Computed values

| Compound | Symmetry | Case | Theory | Remark | Result |
|---|---|---|---|---|---|
| BN | F-43m | interstitial Cu | HSE | - | transition level above valence band (+1/0) 4.50 eV; transition level below conduction band (+1/0) 1.30 eV |
| Ti2O2F3 | Cc | - | r²SCAN+U shifted to the HSE06 gap | - | computed onset above band gap 0.24 eV; onset of direct absorption at 10 per μm 1.84 eV |
| AsBi₃Se₃ | P2₁/m | - | r²SCAN+SOC | The undoped crystal's own electrons and holes change the coefficient by 10 μV/K or more up to 10¹⁹ per cm³ at 300 K, up to 10²⁰ at 600 K and up to 10²⁰ at 900 K, and the second set's often at heavier doping and lower temperature too. Those values, of which some even have their sign reversed, hang on the gap, and on giving electrons and holes the same relaxation time. r2SCAN usually makes a gap too narrow. HSE06 gives these bands a gap of 0.04 eV | undoped conductivity over relaxation time (best conducting, 300 K) 2.0 ×10¹⁸ per Ω m s; undoped conductivity over relaxation time (best conducting, 600 K) 7.4 ×10¹⁸ per Ω m s; undoped conductivity over relaxation time (best conducting, 900 K) 14 ×10¹⁸ per Ω m s; undoped conductivity over relaxation time (second, 300 K) 0.58 ×10¹⁸ per Ω m s; undoped conductivity over relaxation time (second, 600 K) 3.1 ×10¹⁸ per Ω m s; undoped conductivity over relaxation time (second, 900 K) 8.0 ×10¹⁸ per Ω m s |
| K2HgO2 | I4/mmm | (001) surface, ending in K over O | r²SCAN | - | tensile surface stress averaged over directions 0.7 N/m |
| Ti2CGe MAX phase | P63/mmc | - | WC | - | density of states within about 0.2 eV of the Fermi level 0.389 states/eV per atom |
| AgF₄Rh | Cmmm | - | r²SCAN | - | hole mass (along a) 0.96 m_e; hole mass (along c) 3.3 m_e |
| MgO | Fm-3m | self-trapped hole | r²SCAN | - | trapping energy 0.33 eV; level above valence band 1.12 eV; distortion energy 0.79 eV |
| AgI₆K₂Y | R3 | - | GGA-PBEsol | - | formation energy -1.36 eV per atom |